DFT results

We ran DFT-r2SCAN on NpNi2Ge2 (I4/mmm) and found that its average partial charge on neptunium by Bader partitioning is 1.50 e, its average partial charge on nickel by Bader partitioning is -0.30 e and its average partial charge on germanium by Bader partitioning is -0.45 e.